We ran GGA-PBEsol on CsAcO2 in #160 and found that its unit cell volume (hexagonal axes, 12 atoms) is 267.4 Å³ and its volume per atom is 22.28 Å³.
We ran GGA-PBEsol on β-HCoO2 and found that its conventional cell volume (hexagonal axes, Z = 3) is 90.35 Å³.